r2SCAN run on Ca3NiSn3 (C2/m) finished: V/N = 26.2 Å³/atom
r2SCAN run on MgB2C2 (Cmce) finished: V/N = 9.5 Å³/atom